1. tetragonal Ga$_{12}$Y$_3$Zn in P4/mmm, tetragonal: DFT-r2SCAN unscreened plasma energy of the conduction electrons 5.44 eV, lowest bare plasma energy over all polarisations 3.91 eV, energy of the lowest-lying plasmon 14.10 eV, LSPR quality factor −ε′/ε″ (λ = 633 nm) 0.69, solar energy absorption of an opaque layer 23 %, fraction of daylight transmitted by a 10-nm-thick film 11 %